Crystal  Space group  Method  Result
Sr2Rh2Sn  Fdd2  r2SCAN  cell volume V 1002 Å³; number of formula units Z 8; volume per atom 25.05 Å³
Sr16AlRh7Ta8O48  I4/m  r2SCANh  volume of the conventional unit cell (Z = 2) 1974 Å³
Hf4Zr8AgAu3  I4/mmm  PBEsol  volume of the unit cell 658.9 Å³; number of atoms in the cell 32; volume per atom 20.59 Å³
Ga2Al2SbAs3  Fmm2  PBE  unit cell volume 803.7 Å³; number of formula units Z 4; volume per atom 25.12 Å³
EuRu2CP  Cmcm  r2SCAN  unit-cell volume (Z = 4) 300.4 Å³
Ag2Zn3  R-3m  r2SCAN  conventional cell volume (hexagonal axes, Z = 3) 228.7 Å³; volume per atom 15.24 Å³
CsRb2H3  P-3m1  r2SCAN+rVV10  cell volume V (6 atoms) 166.9 Å³
Nb8Co3Cu  C222  PET-OMat-S (machine-learned potential)  conventional cell volume (24 atoms) 379.2 Å³
TaTiWMo  F-43m  AM05  cell volume V 254.3 Å³; number of formula units Z 4
Ba3Zn8Al3  Immm  r2SCAN  cell volume V 630.0 Å³; number of atoms in the cell 28; volume per atom 22.50 Å³
NaLiNb2O6  R3  PET-OMAD-S (machine-learned potential)  cell volume (hexagonal axes, 30 atoms) 341.7 Å³
Ti6InSn  Pm-3  r2SCAN+rVV10  cell volume V (Z = 1) 142.5 Å³; volume per atom 17.81 Å³
ZnCdNi4O8  I-4m2  PET-OMat-S (machine-learned potential)  unit-cell volume 304.9 Å³; number of formula units Z 2
K2BaO2  P-3m1  r2SCAN+rVV10  unit-cell volume 103.8 Å³; number of atoms in the cell 5; volume per atom 20.76 Å³
Y2Fe3Rh2B4  Fmmm  r2SCAN  cell volume V (44 atoms) 539.4 Å³
PaSi4N7  F-43m  r2SCAN  unit cell volume 601.4 Å³; number of atoms in the cell 48
HfGa7  Fm-3m  OFR2  unit cell volume (Z = 4) 542.6 Å³
HfZrS2Se2  P2/m  LDA  volume of the conventional unit cell 131.3 Å³; number of formula units Z 1
Fe3In  P63/mmc  PBEsol  volume of the conventional unit cell 106.1 Å³; number of formula units Z 2
ZnInGaSe4  I-4  N12  conventional cell volume (14 atoms) 355.1 Å³
Sn4S3Te  C2/m  r2SCAN  unit cell volume 422.0 Å³; number of formula units Z 2
TiSi(P2O7)2  P-3  r2SCAN+rVV10  cell volume 244.2 Å³; number of formula units Z 1
TiSe  Pm-3m  PET-OMAD-S (machine-learned potential)  unit cell volume 31.60 Å³; number of formula units Z 1
ScInCaSe3  Cmcm  r2SCAN  unit cell volume (Z = 4) 652.2 Å³